Computed values

NiMnTiHfSi2 (P21/m, No. 11), (10-1) surface | r²SCAN+rVV10 | work function: 4.1 eV
HoNa3Cl6 (P21/c, No. 14) | r²SCAN+rVV10 shifted to the HSE06 gap | refractive index at long wavelengths: 1.68 | electronic permittivity: 2.81 | refractive index at 589 nm: 1.70 | birefringence at long wavelengths: 0.007 | birefringence at 589 nm: 0.008 | Abbe number: 44
Nd4MnOSe6 (P63mc) | r²SCAN and PBEsol+U | largest longitudinal e: 0.50 C/m² | largest longitudinal d: 7.2 pC/N | largest shear d: 17.3 pC/N | size of hydrostatic d: 2.6 pC/N | largest longitudinal g: 33.8 mV m/N | largest thickness coupling k2: 1.1 %
Cu2AgAsS4 (I-42m, No. 121), Ag vacancy, in the growth that favours it most | r²SCAN with HSE06 band edges | formation energy with Fermi level in mid gap: 0.15 eV
HgMg2S3 (Fdd2, No. 43) | r2SCAN (remark: signs depend on the cell's orientation) | piezoelectric stress coefficient (e15): 0.35 C/m² | piezoelectric stress coefficient (e24): -0.37 C/m² | piezoelectric stress coefficient (e31): 0.36 C/m² | piezoelectric stress coefficient (e32): -0.35 C/m² | piezoelectric stress coefficient (e33): 0.00 C/m²
HfTi3P4 (P3m1) | r2SCAN | states at the Fermi level per eV per atom of its element (Hf 5d): 0.42 | states at the Fermi level per eV per atom of its element (Ti 3d): 0.74 | states at the Fermi level per eV per atom of its element (P 3p): 0.040
P2Te2O9 (Cc), Mn on Te's site, site 4a at 0.03 0.47 0.06 | r²SCAN with HSE06 band edges | unpaired electrons (charge +3): 2
α-quartz SiO2, pair made of Al at the Si position and Al at the Si position | r2SCAN | transition level above valence band (-1/-2): 2.56 eV
ordered Mo1.5W1.5Si (R32, No. 155), 1 + 1 superlattice | PBEsol+DMFT | largest lasting moment of a d shell in the paramagnet: 0.085 μB | largest instantaneous moment of a d shell: 1.720 μB | mass enhancement of the quasiparticles: 1.046
InZn7Y2 (P-4m2, No. 115) | r2SCAN | volume: 19 Å³ per atom
rock-salt EuS (Fm-3m, No. 225) | HSE06 | spin moment of Eu: 6.89 μB
K3GeSe3 (C2/m, No. 12), -2.4% biaxial strain in the (010) plane | PBEsol | volume: 30 Å³ per atom